Calculated properties

With HSE06, we obtain for CrMnMgS4 (C2/c) a high-frequency dielectric constant of 7.79, a refractive index (RI) of 2.79, a birefringence Δn of 0.156, an optical reflectivity at photon energies below Eg of 0.223 and an electronic contribution to the polarizability of 22.1 Å³ per formula unit.
Calculations on GeOSe (P21/c) with HSE06 yield a high-frequency dielectric constant of 4.45, a refractive index (RI) of 2.11, a birefringence Δn of 0.603, an optical reflectivity at photon energies below Eg of 0.127 and an electronic contribution to the polarizability of 8.32 Å³ per formula unit.
With HSE06, we obtain for TaCsB2O6 (Pmn21) a high-frequency dielectric constant of 3.07, a refractive index (RI) of 1.75, a birefringence Δn of 0.018, an optical reflectivity at photon energies below Eg of 0.075 and an electronic contribution to the polarizability of 14.2 Å³ per formula unit.
Calculations on quartz-type BAsO4 (P3121) with r2SCAN yield a high-frequency dielectric constant of 3.07, an ionic dielectric constant of 3.51, a refractive index (RI) of 1.75, a birefringence Δn of 0.036, an optical reflectivity at photon energies below Eg of 0.075 and an electronic contribution to the polarizability of 6.05 Å³ per formula unit. As measured, BAsO4 (tetragonal, I-4) has a refractive index of 1.68 (at 589 nm).
Calculations on Mn4Si7 (P-4c2) with r²SCAN and PBEsol+U yield a high-frequency dielectric constant of 35.5, a refractive index (RI) of 5.96, a birefringence Δn of 0.225, an optical reflectivity at photon energies below Eg of 0.508, an electronic contribution to the polarizability of 28.2 Å³ per formula unit and a highest infrared-active longitudinal optical mode frequency of 543 1/cm.
Calculations on TaSr2O3N (Cmcm) with r2SCAN (remark: has imaginary modes) yield a high-frequency dielectric constant of 5.05, a refractive index (RI) of 2.25, a birefringence Δn of 0.413, an optical reflectivity at photon energies below Eg of 0.147, an electronic contribution to the polarizability of 14.2 Å³ per formula unit and a highest infrared-active longitudinal optical mode frequency of 1022 1/cm.
Calculations on tetragonal lanthanum oxide chloride with r2SCAN yield a high-frequency dielectric constant of 4.04, an ionic dielectric constant of 11.1, a refractive index (RI) of 2.01, a birefringence Δn of 0.059, an optical reflectivity at photon energies below Eg of 0.113 and an electronic contribution to the polarizability of 7.08 Å³ per formula unit.
Calculations on scheelite-type hafnium germanate with r2SCAN yield a high-frequency dielectric constant of 4.34, an ionic dielectric constant of 11.8, a refractive index (RI) of 2.08, a birefringence Δn of 0.059, an optical reflectivity at photon energies below Eg of 0.123 and an electronic contribution to the polarizability of 7.79 Å³ per formula unit.
Calculations on BeZnGe2N4 (I-4) with r2SCAN yield a high-frequency dielectric constant of 5.29, an ionic dielectric constant of 4.41, a refractive index (RI) of 2.30, a birefringence Δn of 0.030, an optical reflectivity at photon energies below Eg of 0.155 and an electronic contribution to the polarizability of 11.5 Å³ per formula unit.
Calculations on chromium orthoniobate (P2/c) with HSE06, on the structure from r²SCAN+U yield a high-frequency dielectric constant of 5.41.
With r2SCAN, we obtain for Cs2Hf(BO3)2 (R-3m) a high-frequency dielectric constant of 3.04, a lowest zone-centre optical mode frequency of 69 1/cm and a highest zone-centre vibrational frequency including the LO shift of 1341 1/cm.
Calculations on KNaGdTaO5 (P4/nmm) with r²SCAN and HSE06 yield a high-frequency dielectric constant of 3.16, an ionic dielectric constant of 9.89, a refractive index (RI) of 1.78, a birefringence Δn of 0.047, an optical reflectivity at photon energies below Eg of 0.078 and an electronic contribution to the polarizability of 13.2 Å³ per formula unit.